r²SCAN predicts that ScRe2O6 (P2_1/c, monoclinic) has a permittivity at 633 nm (ε1) of -1.4 and a permittivity at 633 nm (ε2) of 6.9.